Calculated properties

Within r2SCAN meta-GGA, a (11-20)-oriented surface of BaO4Sn3 (No. 190) (Sn-terminated, with Sn and 2 O beneath, from the bulk band edges) is found to have a surface electron affinity of 3.07 eV.

Within HISS+SOC, a (1 0 0)-oriented surface of ordered PbSe0.75Te0.25 (No. 44) (film thickness 15.5 Å) is found to have a surface electron affinity of 4.38 eV.

Within r2SCAN+rVV10, the (110) surface of CdBeTe2 (I-42d) (ending in Te over CdBe, from the bulk band edges) is found to have a surface electron affinity of 3.17 eV.

Within HSE06 hybrid DFT, the (010) surface of Zr3WN6 (Cmc21) (ending in 2 N over N, from the bulk band edges) is found to have a surface electron affinity of 4.12 eV.

Within r2SCAN meta-GGA, the (001) surface of Y(SeO3)F (P21/m) (ending in O over Se, from the bulk band edges) is found to have a surface electron affinity of 2.48 eV.

Within r2SCAN meta-GGA, a (1 0 0)-oriented surface of AsBa2MgSb (No. 36) (film thickness 9.5 Å) is found to have a surface electron affinity of 2.55 eV.

Within HSE06 hybrid DFT, a (0 1 1)-oriented surface of Mg2MnO8P2 (No. 14) (O-terminated, with Mg, O, P and O beneath, from the bulk band edges) is found to have a surface electron affinity of 2.18 eV.

A (1 0 0)-oriented surface of LiMn2O4 (No. 12) (Mn2O4-terminated, with Li beneath, from the bulk band edges) was studied in HSE06 hybrid DFT, where its surface electron affinity equals 5.21 eV.

Within TM, a (0 1 0)-oriented surface of InNOZn (No. 26) (film thickness 17.4 Å) is found to have a surface electron affinity of 5.21 eV.

A (0 1 0)-oriented surface of BaO6V2 (No. 12) (film thickness 7.5 Å) was studied in MS0, where its surface electron affinity equals 3.59 eV.

Within vdW-DF3-opt1, the (11-20) surface of CsZnAs (P-6m2) (8.4 Å film) is found to have a surface electron affinity of 2.31 eV.

Within HSE06 hybrid DFT, a (1 0 0)-oriented surface of Na2O7Si2Zn2 (No. 40) (terminated by half a plane of Na, with O beneath, from the bulk band edges) is found to have a surface electron affinity of 1.54 eV.

A (0 0 1)-oriented surface of Ca2Li4MgN6Si2 (No. 12) (Li2Si-terminated, with N beneath, from the bulk band edges) was studied in HSE06 hybrid DFT, where its surface electron affinity equals -0.52 eV.

The (100) surface of In2TiO3 (Pnma) (17.9 Å film) was studied in r2SCAN meta-GGA, where its surface electron affinity equals 3.29 eV.

Within HSE06 hybrid DFT, a (0 0 1)-oriented surface of KPrS4Si (No. 4) (K-terminated, with S beneath, from the bulk band edges) (remark: 4f levels left out) is found to have a surface electron affinity of 1.42 eV.

Within r2SCAN+rVV10, a (1 1 0)-oriented surface of Ag3Al2InSe6 (No. 82) (Se-terminated, with Ag3Al3Se4 beneath, from the bulk band edges) is found to have a surface electron affinity of 4.68 eV.

Within HSE06 hybrid DFT, a (0 1 0)-oriented surface of BaCr10S16 (No. 2) (terminated by 2 S, with BaCr2 beneath, from the bulk band edges) is found to have a surface electron affinity of 4.66 eV.

Within HSE06 hybrid DFT, the (100) surface of Al4SbAs3 (P-43m) (ending in half a plane of Al over SbAs, from the bulk band edges) is found to have a surface electron affinity of 4.10 eV.

Within HSE06 hybrid DFT, a (1 0 0)-oriented surface of BaBiFMn (No. 129) (BaBiFMn-terminated, with BaBiFMn beneath, from the bulk band edges) is found to have a surface electron affinity of 2.26 eV.

The (001) surface of Bi3PS3 (P21/m) (ending in Bi over 2 S, from the bulk band edges) was studied in HSE06 hybrid DFT, where its surface electron affinity equals 4.34 eV.

The (100) surface of Bi2W2O9 (Pbcn) (ending in half a plane of O over O and W, from the bulk band edges) was studied in r2SCAN meta-GGA, where its surface electron affinity equals 5.45 eV.

Within r2SCAN meta-GGA, a (1 1 0)-oriented surface of orthorhombic Ge3Ru2 (Ge-terminated, with Ge and Ge beneath, from the bulk band edges) is found to have a surface electron affinity of 3.99 eV.

Within r2SCAN+SOC, a 2D sheet of PtSSe (remark: doubtful) is found to have an electron affinity of 4.87 eV.

Within r2SCAN meta-GGA, a (1 0 1)-oriented surface of CuFSrTe (No. 129) (Te-terminated, with CuF beneath, from the bulk band edges) is found to have a surface electron affinity of 2.49 eV.